Simulation summary

We ran HSE on Ag1 Au2 Li1 O6 Ti2 (Cmcm) and found that its calculated minimum vertical gap between the valence and conduction bands is 2.07 eV and its calculated SOC-corrected band gap is 1.83 eV.

We ran r2SCAN+rVV10 on Fm3̄m HfO₂ (111) with a R3̄m RbErO₂ (0001) overlayer and found that its W_sep is 0.244 J/m2, its minimum interfacial distance is 3.35 Å and its interface dipole barrier is -1.17 eV.

We ran HSE on the Fe-Pt-Mn compound Fe₅Pt₄Mn (P4/mmm) and found that its mean atomic volume is 14.2 A^3/atom.

We ran r²SCAN on the La-Cu-Zn compound La₅Cu₄Zn (P4/mmm) and found that its absorptive part of the interband relative permittivity at 0.5 eV is 43, its absorptive part of the interband relative permittivity at 0.75 eV is 30, its absorptive part of the interband relative permittivity at 1 eV is 21, its absorptive part of the interband relative permittivity at 1.25 eV is 18, its absorptive part of the interband relative permittivity at 1.5 eV is 17 and its absorptive part of the interband relative permittivity at 2 eV is 17.